Simulation summary

1. platinum (space group No. 225): DFT-r2SCAN cell volume (4 atoms) 61.64 Å³, volume per atom 15.41 Å³
2. CuAu-ordered Ga2SbAs (space group P-4m2): DFT-PBE cell volume (4 atoms) 107.7 Å³
3. InAl2As3 (space group P3m1): MACE-MPA-0 (machine-learned potential) cell volume (6 atoms) 151.2 Å³
4. germanium diselenide (space group No. 15): PBE+D3(BJ) (remark: doubtful: it relaxed to a cell whose proportions differ from the given one's by over 8%) cell volume 335.1 Å³, number of atoms in the cell 12, volume per atom 27.92 Å³